First-principles data

We ran rSCAN on Al3As2Sb (P3m1) and found that its unit cell volume (6 atoms) is 150.0 Å³.

When C4H11NO2S (Pmn2_1) is calculated with HSE06+D3, the unit cell volume (Z = 2) is 323.3 Å³ and the volume per atom is 8.509 Å³.

We ran r2SCAN meta-GGA on Y6NiPt7 (R-3) and found that its unit cell volume (hexagonal axes, Z = 3) is 850.5 Å³ and its volume per atom is 20.25 Å³.

We ran r2SCAN meta-GGA on rock-salt NbC (Fm-3m) and found that its unit cell volume is 90.08 Å³ and its number of atoms in the cell is 8.

When α-cristobalite GeO2 is calculated with SevenNet-l3i5 (machine-learned potential), the unit cell volume is 189.7 Å³ and the number of formula units Z is 4.

We ran r2SCAN meta-GGA on TaNTe (P4/nmm) and found that its unit cell volume is 150.8 Å³ and its number of atoms in the cell is 6.

When NbV4Rh (F-43m) is calculated with optPBE-vdW, the unit cell volume is 347.9 Å³ and the number of atoms in the cell is 24.

When ordered Mg0.5Zn0.5O (F-43m) is calculated with rigid-ion Morse (force field), the unit cell volume is 760.3 Å³ and the number of atoms in the cell is 64.

When ZrPoS (P3m1) is calculated with r2SCAN+rVV10, the unit cell volume is 83.55 Å³, the number of atoms in the cell is 3 and the volume per atom is 27.85 Å³.

We ran DFT (PBE) on LaBiAl2O6 (I-42m) and found that its unit cell volume is 221.7 Å³, its number of formula units Z is 2 and its volume per atom is 11.08 Å³.

We ran r2SCAN meta-GGA on MgHgZn2Te4 (I-4) and found that its unit cell volume is 503.0 Å³ and its number of formula units Z is 2.

When InSnI2Br (Cm) is calculated with PET-MAD-S 1.6 (machine-learned potential), the unit cell volume (Z = 4) is 820.6 Å³.

When lonsdaleite (C) is calculated with r2SCAN+D3, the unit cell volume (4 atoms) is 22.48 Å³ and the volume per atom is 5.620 Å³.

When C3Si (P-4m2) is calculated with DFT (PBEsol), the unit cell volume is 31.79 Å³, the number of atoms in the cell is 4 and the volume per atom is 7.947 Å³.

When ZrTiTe4 (P2/m) is calculated with r2SCAN+D3(BJ), the unit cell volume is 172.8 Å³ and the number of atoms in the cell is 6.

When hcp Co is calculated with DFT (PBEsol), the unit cell volume is 20.66 Å³ and the number of atoms in the cell is 2.

We ran r2SCAN meta-GGA on Ca3Y3P3Te2S (Cm) and found that its unit cell volume (24 atoms) is 626.7 Å³.

We ran HSE06 hybrid DFT on Nb(BO3)(TeO3) (Pc) and found that its unit cell volume (Z = 2) is 276.7 Å³.

When NbNiAs (Pnma) is calculated with r2SCAN meta-GGA, the unit cell volume (Z = 4) is 169.6 Å³.

When Rb2TeI6 (Fm-3m) is calculated with TPSS, the unit cell volume (36 atoms) is 1714 Å³.

We ran PBE+SOC on WC-type TaC (P-6m2) and found that its unit cell volume is 23.26 Å³ and its number of atoms in the cell is 2.

We ran r2SCAN meta-GGA on Co4BC (Fdd2) and found that its unit cell volume is 433.7 Å³, its number of formula units Z is 8 and its volume per atom is 9.036 Å³.

When Ti5Zn2Al (I4/mmm) is calculated with PET-MAD-S 1.6 (machine-learned potential), the unit cell volume is 255.1 Å³, the number of formula units Z is 2 and the volume per atom is 15.94 Å³.

When Cs2AgRhCl6 (P-3m1) is calculated with r2SCAN+rVV10, the unit cell volume (10 atoms) is 275.8 Å³ and the volume per atom is 27.58 Å³.